Simulation summary

[r²SCAN+rVV10] Ba2YIn2Bi4 in C2/m, monoclinic: unscreened free-carrier plasma energy ħω_p = 2.76 eV, minimum unscreened ħω_p over polarizations = 1.74 eV, lowest plasmon frequency = 10.49 eV, solar-weighted absorptance of an optically thick sample = 55 %, visible light transmittance of a 10 nm film = 29 %, hyperbolic window width = 0.00 eV
[DFT-r2SCAN] Pd12Cu3Au in P4/mmm, tetragonal: unscreened free-carrier plasma energy ħω_p = 5.90 eV, minimum unscreened ħω_p over polarizations = 5.68 eV, −ε1/ε2 at 633 nm = 0.71, solar-weighted absorptance of an optically thick sample = 27 %, visible light transmittance of a 10 nm film = 24 %, hyperbolic window width = 0.00 eV
[DFT-r2SCAN] SrHfCu4Al2 in P-6m2: unscreened free-carrier plasma energy ħω_p = 3.85 eV, minimum unscreened ħω_p over polarizations = 1.96 eV, lowest plasmon frequency = 13.50 eV, solar-weighted absorptance of an optically thick sample = 44 %, visible light transmittance of a 10 nm film = 28 %, hyperbolic window width = 0.14 eV
[DFT-r2SCAN] RhSi2 in Cmce, orthorhombic: unscreened free-carrier plasma energy ħω_p = 4.28 eV, minimum unscreened ħω_p over polarizations = 2.11 eV, lowest plasmon frequency = 21.16 eV, solar-weighted absorptance of an optically thick sample = 47 %, visible light transmittance of a 10 nm film = 37 %, hyperbolic window width = 0.00 eV
[DFT-r2SCAN] CaMgIn6 in P-6m2, hexagonal: unscreened free-carrier plasma energy ħω_p = 6.92 eV, minimum unscreened ħω_p over polarizations = 6.78 eV, lowest plasmon frequency = 11.33 eV, −ε1/ε2 at 633 nm = 2.0, solar-weighted absorptance of an optically thick sample = 14 %, visible light transmittance of a 10 nm film = 18 %
[DFT-r2SCAN] Pd5Pt6Bi in Immm, orthorhombic: unscreened free-carrier plasma energy ħω_p = 3.37 eV, minimum unscreened ħω_p over polarizations = 3.18 eV, lowest plasmon frequency = 21.92 eV, −ε1/ε2 at 633 nm = 0.64, solar-weighted absorptance of an optically thick sample = 28 %, visible light transmittance of a 10 nm film = 20 %
[DFT-r2SCAN] ordered Sr0.2Ca0.8Mg in P4/mmm, tetragonal: unscreened free-carrier plasma energy ħω_p = 5.26 eV, minimum unscreened ħω_p over polarizations = 5.06 eV, lowest plasmon frequency = 9.60 eV, −ε1/ε2 at 633 nm = 0.58, solar-weighted absorptance of an optically thick sample = 31 %, visible light transmittance of a 10 nm film = 40 %
[DFT-r2SCAN] Sr4Ag3Ga in Pmm2, orthorhombic: unscreened free-carrier plasma energy ħω_p = 3.09 eV, minimum unscreened ħω_p over polarizations = 2.36 eV, lowest plasmon frequency = 8.07 eV, −ε1/ε2 at 633 nm = 0.72, solar-weighted absorptance of an optically thick sample = 36 %, visible light transmittance of a 10 nm film = 46 %
[DFT-r2SCAN] WNiPt2 in Pmmm: unscreened free-carrier plasma energy ħω_p = 6.08 eV, minimum unscreened ħω_p over polarizations = 5.15 eV, −ε1/ε2 at 633 nm = 0.01, solar-weighted absorptance of an optically thick sample = 34 %, visible light transmittance of a 10 nm film = 11 %, hyperbolic window width = 0.00 eV
[DFT-r2SCAN] ScTiCoNi in F-43m: unscreened free-carrier plasma energy ħω_p = 3.99 eV, lowest plasmon frequency = 14.51 eV, solar-weighted absorptance of an optically thick sample = 47 %, visible light transmittance of a 10 nm film = 29 %, mean imaginary part of the interband dielectric function from 800 to 2500 nm = 24
[DFT-r2SCAN] Ca2NiGa3 in Cm, monoclinic: unscreened free-carrier plasma energy ħω_p = 3.78 eV, minimum unscreened ħω_p over polarizations = 2.74 eV, lowest plasmon frequency = 13.04 eV, −ε1/ε2 at 633 nm = 0.03, solar-weighted absorptance of an optically thick sample = 42 %, visible light transmittance of a 10 nm film = 23 %
[DFT-r2SCAN] BaCu4Al8 in I4/mmm, tetragonal: unscreened free-carrier plasma energy ħω_p = 4.64 eV, lowest plasmon frequency = 14.31 eV, −ε1/ε2 at 633 nm = 0.14, solar-weighted absorptance of an optically thick sample = 32 %, visible light transmittance of a 10 nm film = 11 %, hyperbolic window width = 0.00 eV